{"formula": "UOCl4", "sg": "I4/m", "xc": "r2SCAN+rVV10", "volume [Å³ per atom]": 26.3}
{"formula": "PbFCl-type lanthanum oxychloride", "xc": "AM05", "cell parameter a [Å]": 4.082, "lattice parameter c [Å]": 6.890, "experimental value": "a = 4.11, c = 6.87 Å (PbFCl type)"}
{"formula": "NaPuAsO", "sg": "P4/nmm", "xc": "r²SCAN", "E_form [eV atom⁻¹]": -1.80}
{"formula": "BeGaAlSe₄", "sg": "I-4", "xc": "r2SCAN + SOC", "spin-orbit split-off energy [eV]": 0.38, "spin-orbit-induced spin splitting in the valence band [meV]": 0.00, "conduction-band spin splitting [meV]": 0.00, "conduction-band spin-splitting coefficient α [eV Å]": 0.06}
{"formula": "RbScBr4", "sg": "P21", "case": "temperature: 300", "xc": "Boltzmann equation in PET-MAD, on a structure that the potential relaxed and DFT didn't", "MLIP-BTE average phonon linewidth normalized by frequency at 300 K [%]": 10.58}
{"formula": "KTlCdF₆", "sg": "P312", "xc": "r2SCAN shifted to the HSE06 gap", "long-wavelength index of refraction": 1.48, "high-frequency relative permittivity": 2.18, "n(589 nm)": 1.49, "long-wavelength refractive-index anisotropy": 0.034, "double refraction for 589 nm light": 0.036, "Abbe's number": 51}
{"formula": "CaAg₂S₂", "sg": "P-3m1", "xc": "r²SCAN", "elastic shear modulus [GPa]": 28.9, "Young's modulus [GPa]": 75.6, "Poisson's ratio": 0.31, "crystallographic density Dx [g/cm³]": 5.13, "bulk modulus B [GPa]": 65.9, "A^U": 0.22}
{"formula": "MgSe₂", "sg": "Pnnm", "xc": "r²SCAN", "compression modulus [GPa]": 53}